Calculated properties

When ordered TbTe0.25Se0.75 (P63/mmc, #194) is calculated with r2SCAN+rVV10, the density is 8.33 g/cm³, the energy above competing phases is -3 meV/atom and the states at Fermi level is 0.35 per eV per atom.